MACE-MPA-0 (machine-learned potential) predicts that Zr5Sb [Cmmm] (remark: doubtful: it relaxed to a cell whose proportions differ from the given one's by over 8%) has a volume of the conventional unit cell of 270.0 Å³ and a number of formula units Z of 2.

r2SCAN gives S2Si [Pnnm] a volume of the conventional unit cell of 102.9 Å³ and a number of formula units Z of 2.

PBEsol0 predicts that Tl2AlGaSe4 [I-42m] has a volume of the conventional unit cell of 404.6 Å³ and a number of formula units Z of 2.

r²SCAN+rVV10 gives Hf3KN4 [R-3m] a volume of the conventional unit cell (hexagonal axes) of 631.2 Å³ and a number of formula units Z of 6.

AM05 gives InMgSrZn [R3m] a volume of the conventional unit cell (hexagonal axes, Z = 3) of 324.8 Å³ and a volume per atom of 27.07 Å³.

r2SCAN gives Ni4Si4Sr [P42/nmc] a volume of the conventional unit cell (18 atoms) of 253.4 Å³.

r2SCAN gives Ta2O5 [C2/m] (remark: doubtful: it relaxed to a cell whose proportions differ from the given one's by over 8%) a volume of the conventional unit cell (Z = 2) of 244.8 Å³.

HSE06 predicts that Cd2Ga2KRb4Se8Tl [P21] has a volume of the conventional unit cell of 1190 Å³ and a number of atoms in the cell of 36.

r2SCAN predicts that CrB-type GeSr has a volume of the conventional unit cell of 230.4 Å³, a number of formula units Z of 4 and a volume per atom of 28.80 Å³.

PBEsol predicts that HfTi3N2 [Imma] has a volume of the conventional unit cell of 307.7 Å³, a number of formula units Z of 4 and a volume per atom of 12.82 Å³.

PBEsol predicts that O7Sr2V2 [C2/m] has a volume of the conventional unit cell of 359.0 Å³, a number of atoms in the cell of 22 and a volume per atom of 16.32 Å³.

TM gives Al2As4BIn [P3m1] a volume of the conventional unit cell of 172.8 Å³ and a number of formula units Z of 1.

rSCAN predicts that GeNi6Si2 [P-6] (remark: doubtful: it relaxed to a cell whose proportions differ from the given one's by over 8%) has a volume of the conventional unit cell (Z = 1) of 100.9 Å³.

SevenNet-l3i5 (machine-learned potential) predicts that Ag4MgNi3Pd [Imm2] has a volume of the conventional unit cell (Z = 2) of 277.6 Å³ and a volume per atom of 15.42 Å³.

r2SCAN predicts that B5C25Cs4 [Amm2] has a volume of the conventional unit cell (68 atoms) of 1016 Å³.

rVV10 gives NbWSe2Te2 [P3m1] a volume of the conventional unit cell of 148.6 Å³ and a number of atoms in the cell of 6.

r2SCAN gives KNaO4Zn3 [Cm] a volume of the conventional unit cell of 241.6 Å³ and a number of formula units Z of 2.

r2SCAN predicts that FeGa2La [Cmcm] has a volume of the conventional unit cell of 325.8 Å³ and a number of atoms in the cell of 16.

PBEsol gives HgPbSTe [Pmm2] a volume of the conventional unit cell of 115.8 Å³ and a number of atoms in the cell of 4.

r2SCAN predicts that AsNiZr2 [P21/m] has a volume of the conventional unit cell of 141.1 Å³ and a number of formula units Z of 2.

MACE-MPA-0 (machine-learned potential) gives AuCuSn2 [Imm2] a volume of the conventional unit cell (16 atoms) of 347.3 Å³.

r2SCAN gives CMn3Ti3 [Fd-3m] a volume of the conventional unit cell (112 atoms) of 1514 Å³.

PBEsol gives Br5GaNa4 [I4/m] a volume of the conventional unit cell (20 atoms) of 535.5 Å³.

rev-vdW-DF2 predicts that Hf2TiN2 [R-3m] has a volume of the conventional unit cell (hexagonal axes, 15 atoms) of 195.0 Å³ and a volume per atom of 13.00 Å³.

r²SCAN+rVV10 gives Br2Mo4O11 [C2] a volume of the conventional unit cell of 565.1 Å³ and a number of formula units Z of 2.

PET-MAD-S 1.6 (machine-learned potential) gives CuPF6 [Fm-3m] a volume of the conventional unit cell (32 atoms) of 448.5 Å³.

SCAN predicts that NiZr2 [I4/mcm] has a volume of the conventional unit cell (12 atoms) of 217.0 Å³.

r²SCAN+U predicts that AgCl6Fe [P2/m] has a volume of the conventional unit cell (Z = 2) of 405.0 Å³ and a volume per atom of 25.31 Å³.

revTPSS gives Al2Au3Ta [P4/mmm] a volume of the conventional unit cell (Z = 1) of 97.42 Å³.

r2SCAN gives Hf3Mo3Sb2Si [P-62m] a volume of the conventional unit cell (Z = 1) of 164.9 Å³.

r2SCAN gives ReFe2Si3 [Cmmm] (remark: doubtful) a volume of the conventional unit cell of 173.5 Å³ and a number of atoms in the cell of 12.

LDA predicts that CsCl-type CeMg has a volume of the conventional unit cell of 52.16 Å³ and a number of atoms in the cell of 2.